{"compound": "monoclinic nickel gallium sulfide NiGa2S4", "space_group": "No. 5", "system": "evaluated at temperature T = 300 K", "method": "r²SCAN", "frequency ω at which the normalized cumulative κL reaches 50% [cm-1]": 55, "frequency ω at which the normalized cumulative κL reaches 90% [cm-1]": 119}
{"compound": "rhombohedral lithium tin oxide Li8SnO6", "space_group": "No. 148", "system": "evaluated at temperature T = 300 K", "method": "r²SCAN", "frequency ω at which the normalized cumulative κL reaches 50% [cm-1]": 86, "frequency ω at which the normalized cumulative κL reaches 90% [cm-1]": 213}
{"compound": "tetragonal Fe5SiB2", "space_group": "No. 140", "system": "evaluated at temperature T = 300 K", "method": "r²SCAN", "frequency ω at which the normalized cumulative κL reaches 50% [cm-1]": 106, "frequency ω at which the normalized cumulative κL reaches 90% [cm-1]": 220}
{"compound": "orthorhombic strontium aluminum sulfide SrAl2S4", "space_group": "No. 70", "system": "evaluated at temperature T = 600 K", "method": "r²SCAN", "frequency ω at which the normalized cumulative κL reaches 50% [cm-1]": 41, "frequency ω at which the normalized cumulative κL reaches 90% [cm-1]": 189}
{"compound": "CaCuO2", "space_group": "P4/mmm", "system": "at 300 K", "method": "r²SCAN", "frequency ω at which the normalized cumulative κL reaches 50% [cm-1]": 140, "frequency ω at which the normalized cumulative κL reaches 90% [cm-1]": 289}
{"compound": "MgHgTe2", "space_group": "P-4m2", "system": "at 300 K", "method": "r²SCAN+rVV10", "frequency ω at which the normalized cumulative κL reaches 50% [cm-1]": 25, "frequency ω at which the normalized cumulative κL reaches 90% [cm-1]": 68}
{"compound": "orthorhombic manganese aluminum germanide MnAlGe", "space_group": "No. 62", "system": "evaluated at temperature T = 300 K", "method": "r²SCAN", "frequency ω at which the normalized cumulative κL reaches 50% [cm-1]": 74, "frequency ω at which the normalized cumulative κL reaches 90% [cm-1]": 158}
{"compound": "MnAl2TiO6", "space_group": "R3", "system": "at 300 K", "method": "r²SCAN+U", "frequency ω at which the normalized cumulative κL reaches 50% [cm-1]": 88, "frequency ω at which the normalized cumulative κL reaches 90% [cm-1]": 209}
{"compound": "monoclinic barium scandium aluminum oxide Ba6Sc2Al4O15", "space_group": "No. 13", "system": "evaluated at temperature T = 300 K", "method": "r²SCAN", "frequency ω at which the normalized cumulative κL reaches 50% [cm-1]": 41, "frequency ω at which the normalized cumulative κL reaches 90% [cm-1]": 316}
{"compound": "rhombohedral LaZnSbS", "space_group": "No. 166", "system": "evaluated at temperature T = 300 K", "method": "r²SCAN+rVV10", "frequency ω at which the normalized cumulative κL reaches 50% [cm-1]": 40, "frequency ω at which the normalized cumulative κL reaches 90% [cm-1]": 96}
{"compound": "tetragonal mercury cadmium zinc telluride Hg2Cd2ZnTe5", "space_group": "No. 119", "system": "evaluated at temperature T = 300 K", "method": "r²SCAN+rVV10", "frequency ω at which the normalized cumulative κL reaches 50% [cm-1]": 43, "frequency ω at which the normalized cumulative κL reaches 90% [cm-1]": 80}
{"compound": "GdVO4", "space_group": "P4/nbm", "system": "at 300 K", "method": "r²SCAN", "frequency ω at which the normalized cumulative κL reaches 50% [cm-1]": 74, "frequency ω at which the normalized cumulative κL reaches 90% [cm-1]": 302}
{"compound": "trigonal scandium indium iridium oxide ScInIrO6", "space_group": "No. 163", "system": "evaluated at temperature T = 300 K", "method": "r²SCAN", "frequency ω at which the normalized cumulative κL reaches 50% [cm-1]": 65, "frequency ω at which the normalized cumulative κL reaches 90% [cm-1]": 142}
{"compound": "rhombohedral zinc oxide ZnO", "space_group": "No. 160", "system": "evaluated at temperature T = 300 K", "method": "r²SCAN", "frequency ω at which the normalized cumulative κL reaches 50% [cm-1]": 72, "frequency ω at which the normalized cumulative κL reaches 90% [cm-1]": 161}
{"compound": "BaAgScS3", "space_group": "P21/m", "system": "at 300 K", "method": "r²SCAN", "frequency ω at which the normalized cumulative κL reaches 50% [cm-1]": 31, "frequency ω at which the normalized cumulative κL reaches 90% [cm-1]": 153}
{"compound": "orthorhombic copper zinc palladium oxide CuZnPdO4", "space_group": "No. 74", "system": "evaluated at temperature T = 300 K", "method": "r²SCAN", "frequency ω at which the normalized cumulative κL reaches 50% [cm-1]": 61, "frequency ω at which the normalized cumulative κL reaches 90% [cm-1]": 155}
{"compound": "monoclinic Sr6Te5Se", "space_group": "No. 12", "system": "evaluated at temperature T = 300 K", "method": "r²SCAN+rVV10", "frequency ω at which the normalized cumulative κL reaches 50% [cm-1]": 50, "frequency ω at which the normalized cumulative κL reaches 90% [cm-1]": 91}
{"compound": "rhombohedral yttrium indium zirconium telluride Y3In3ZrTe8", "space_group": "No. 166", "system": "evaluated at temperature T = 300 K", "method": "r²SCAN+rVV10", "frequency ω at which the normalized cumulative κL reaches 50% [cm-1]": 34, "frequency ω at which the normalized cumulative κL reaches 90% [cm-1]": 136}
{"compound": "triclinic La2GeO4(CO3)", "space_group": "No. 2", "system": "evaluated at temperature T = 300 K", "method": "r²SCAN", "frequency ω at which the normalized cumulative κL reaches 50% [cm-1]": 49, "frequency ω at which the normalized cumulative κL reaches 90% [cm-1]": 191}
{"compound": "Rb2Al2Si3O10", "space_group": "Fdd2", "system": "at 300 K", "method": "r²SCAN", "frequency ω at which the normalized cumulative κL reaches 50% [cm-1]": 221, "frequency ω at which the normalized cumulative κL reaches 90% [cm-1]": 565}
{"compound": "tetragonal zinc indium sulfide Zn5In2S8", "space_group": "No. 119", "system": "evaluated at temperature T = 300 K", "method": "r²SCAN", "frequency ω at which the normalized cumulative κL reaches 50% [cm-1]": 43, "frequency ω at which the normalized cumulative κL reaches 90% [cm-1]": 70}
{"compound": "half-Heusler YPdBi", "system": "evaluated at temperature T = 600 K", "method": "r²SCAN", "frequency ω at which the normalized cumulative κL reaches 50% [cm-1]": 49, "frequency ω at which the normalized cumulative κL reaches 90% [cm-1]": 85}
{"compound": "monoclinic Mg3SeS2", "space_group": "No. 9", "system": "evaluated at temperature T = 300 K", "method": "r²SCAN", "frequency ω at which the normalized cumulative κL reaches 50% [cm-1]": 54, "frequency ω at which the normalized cumulative κL reaches 90% [cm-1]": 143}
{"compound": "orthorhombic strontium scandium gallium sulfide Sr2ScGaS5", "space_group": "No. 36", "system": "evaluated at temperature T = 300 K", "method": "r²SCAN", "frequency ω at which the normalized cumulative κL reaches 50% [cm-1]": 47, "frequency ω at which the normalized cumulative κL reaches 90% [cm-1]": 147}
{"compound": "orthorhombic magnesium niobium oxide Mg3Nb2O8", "space_group": "No. 64", "system": "evaluated at temperature T = 300 K", "method": "r²SCAN", "frequency ω at which the normalized cumulative κL reaches 50% [cm-1]": 75, "frequency ω at which the normalized cumulative κL reaches 90% [cm-1]": 193}
{"compound": "IrPTe", "space_group": "P213", "system": "at 300 K", "method": "r²SCAN", "frequency ω at which the normalized cumulative κL reaches 50% [cm-1]": 87, "frequency ω at which the normalized cumulative κL reaches 90% [cm-1]": 124}
{"compound": "monoclinic dysprosium tungsten oxide Dy2W3O12", "space_group": "No. 15", "system": "evaluated at temperature T = 600 K", "method": "r²SCAN", "frequency ω at which the normalized cumulative κL reaches 50% [cm-1]": 48, "frequency ω at which the normalized cumulative κL reaches 90% [cm-1]": 433}
{"compound": "monoclinic Zr(PO4)F", "space_group": "No. 15", "system": "evaluated at temperature T = 300 K", "method": "r²SCAN", "frequency ω at which the normalized cumulative κL reaches 50% [cm-1]": 62, "frequency ω at which the normalized cumulative κL reaches 90% [cm-1]": 220}
{"compound": "hexagonal Hg3AsSe4I", "space_group": "No. 186", "system": "evaluated at temperature T = 300 K", "method": "r²SCAN+rVV10", "frequency ω at which the normalized cumulative κL reaches 50% [cm-1]": 18, "frequency ω at which the normalized cumulative κL reaches 90% [cm-1]": 39}
{"compound": "rhombohedral Sm4Ge3S12", "space_group": "No. 161", "system": "evaluated at temperature T = 300 K", "method": "r²SCAN", "frequency ω at which the normalized cumulative κL reaches 50% [cm-1]": 39, "frequency ω at which the normalized cumulative κL reaches 90% [cm-1]": 128}
{"compound": "rhombohedral iron chromium fluoride FeCrF6", "space_group": "No. 148", "system": "evaluated at temperature T = 300 K", "method": "r²SCAN+U", "frequency ω at which the normalized cumulative κL reaches 50% [cm-1]": 81, "frequency ω at which the normalized cumulative κL reaches 90% [cm-1]": 253}
{"compound": "Pt3Si", "space_group": "C2/m", "system": "at 600 K", "method": "r²SCAN", "frequency ω at which the normalized cumulative κL reaches 50% [cm-1]": 53, "frequency ω at which the normalized cumulative κL reaches 90% [cm-1]": 128}